rVV10 run on wurtzite CdSe [P63mc] finished: cell volume (4 atoms) = 118.6 Å³, volume per atom = 29.64 Å³
SevenNet-0 (machine-learned potential) run on ordered Pd3AuZn1.5Cd0.5 [#107] (remark: doubtful: it relaxed to a cell whose proportions differ from the given one's by over 8%) finished: cell volume (24 atoms) = 379.4 Å³, volume per atom = 15.81 Å³
r2SCAN meta-GGA run on Sc3HfC2 [P3m1] finished: volume of the unit cell (Z = 2) = 206.5 Å³
r2SCAN meta-GGA run on Mg2Zn2SiN4 [Cmcm] finished: volume of the conventional unit cell = 392.0 Å³, number of formula units Z = 4, volume per atom = 10.89 Å³